1. monoclinic B2 S4 Sr1 (P2$_1$/c), S on the B site, Wyck. 4e, frac. coords [0.27, 0.73, 0.82]: DFT-HSE06 (remark: further charges may be stable) E(−/0) - E$_{VBM}$ 1.28 eV, E$_{CBM}$ - E(−/0) 2.55 eV, E(3−/−) - E$_{VBM}$ 2.25 eV, E$_{CBM}$ - E(3−/−) 1.58 eV
2. tetragonal Ge2 Ru6 Sn1 Ti2 V1 (I4/mmm), double counting: fixed, bands: r2scan, kelvin: 600: r2SCAN+DMFT at 600 K with a fixed double counting minimum of the magnetic-ion character at the VBM and at the CBM (DMFT, 0 if gapless or if the gap is set by a wide band) 0.00 %
3. Ba2YCoO5 (P21/c): r2SCAN+U shear modulus μ 40.0 GPa, E 104 GPa, Poisson's ratio 0.30, mass per unit volume 5.59 g/cc, bulk modulus B 82.3 GPa, universal anisotropy index A^U 0.83
4. Nb2F5 (Im-3m): DFT-r2SCAN magnetisation μ$_{0M}$ 0.042 T
5. tetragonal zircon BiVO4 (I41/amd): DFT-r2SCAN Fröhlich polaron constant α of conduction electrons 4.69, electron polaron binding energy 239 meV, Fröhlich α (holes) 2.95, h⁺ polaron binding energy 147 meV, m$_{pol}$ (holes) 1.7 m₀, mean LO phonon frequency ω$_{LO}$ 49 meV
6. monoclinic Na1 O12 P4 Sm1 (P2$_1$/c): DFT-r2SCAN mean net atomic charge of Na from Bader analysis 0.91 e, mean net atomic charge of Sm from Bader analysis 2.40 e, mean net atomic charge of P from Bader analysis 3.88 e, mean net atomic charge of O from Bader analysis -1.57 e
7. α-magnesium pyrovanadate, substitutional Li impurity at the Mg site, Wyckoff position 4e (0.31, 0.11, 0.18), at the chemical potential limit most favorable to the defect: r2SCAN with HSE06 band edges formation energy ΔE$_f$ with the Fermi level at the center of the bandgap 0.77 eV
8. monoclinic Ca1 F6 Li1 Mn1 (C2/c): DFT-HSE06 magnitude of the largest Mn magnetic moment within atomic spheres 3.27 Bohr magnetons
9. NaTlCdSe2 (C2/m): DFT-PBEsol lowest optical phonon frequency at Γ (imaginary shown as negative) 27.88 1/cm
10. monoclinic lanthanum diselenide (LaSe$_2$) (P2$_1$/c): HSE06+SOC intrinsic S at 600 K 206 μV K⁻¹, intrinsic S at 900 K 168 μV K⁻¹
11. KC3O4N5 (P21/c): DFT-r2SCAN incompressibility 14 GPa
12. 91SiO$_2$–9ZrO$_2$ glass (mol%): r2SCAN+rVV10 (remark: a learned potential made the glass; the cells have voids) constant-volume specific heat (harmonic approximation, 500 K) 0.897 J/(g K), constant-volume specific heat (harmonic approximation, 600 K) 0.955 J/(g K)